First-principles data

compound, space group, functional, result
CdSe, Pmmn, GGA-PBEsol, unit-cell volume 369.3 Å³; number of atoms in the cell 12
Al2InGa2As5, Cm, HSE, conventional cell volume 479.0 Å³; number of atoms in the cell 20
cubic AsNSr3, "Pm-3m, No. 221", DFT-LDA, unit cell volume (5 atoms) 124.6 Å³
Ag2ZnF4, I-4, HSE, cell volume V 300.8 Å³; number of atoms in the cell 14